First-principles data

Task: estimate the r2SCAN+U result for Mn5Na2I12 in #10.
Answer: cell volume (19 atoms) 692.9 Å³

Q: What does r2SCAN give for Y2Pa2CH3 in #156?
A: The cell volume V (Z = 1) is 126.0 Å³.

Q: What does MACE-MPA-0 (machine-learned potential) give for PdCo in #194?
A: The unit cell volume (Z = 2) is 53.76 Å³.

Task: estimate the PBE result for NiAs-type TiTe in P63/mmc.
Answer: cell volume (4 atoms) 84.97 Å³ and volume per atom 21.24 Å³

Task: estimate the LAK result for Al6NbMo in #65.
Answer: unit cell volume 248.6 Å³ and number of atoms in the cell 16

Task: estimate the r2SCAN+rVV10 result for Heusler SnNi2Nb.
Answer: volume of the unit cell 230.3 Å³, number of formula units Z 4 and volume per atom 14.39 Å³

Q: What does r2SCAN give for Nb3Ti3Zr in #11?
A: The conventional cell volume is 257.5 Å³ and the number of formula units Z is 2.

Q: What does HSE06 give for Ga18Mg11S36 in #1?
A: The volume of the conventional unit cell (65 atoms) is 1535 Å³.